We ran r²SCAN+rVV10 on Ba$_{6}$Pd$_{2}$As in C2/m and found that its shear elastic modulus is 4.5 GPa, its Young's modulus is 12.1 GPa, its Poisson's ratio ν is 0.34, its density is 4.28 g/cc, its modulus of hydrostatic compression is 12.3 GPa and its elastic anisotropy index Aᵁ is 7.8. We ran rev-vdW-DF2 on La$_{3}$Mg$_{4}$Lu in P4/mmm (under biaxial strain of +0.75% in the (001) plane) and found that its theoretical energy band gap is 0.00 eV.